## LuRh2 (111)/Mo2C (010)
r2SCAN+rVV10 results
work per unit area to separate the interface into two free surfaces: 4.61 J m-2
shortest film–substrate distance: 1.99 Å
work function difference (LuRh2 minus Mo2C): 0.79 eV